DFT results

Cs2CuP (Cmcm, #63) | PBE | magnetic moment: 0.00 μB per formula unit
K3TlCe3S8 (R-3m) | r²SCAN+rVV10 | magnetic moment: 0.00 μB per formula unit
Y3CuO5 (P-1) | r2SCAN | magnetic moment: 0.00 μB per formula unit
Lu3Sb3V2O14 (C2, #5) | r2SCAN | magnetic moment: 0.07 μB per formula unit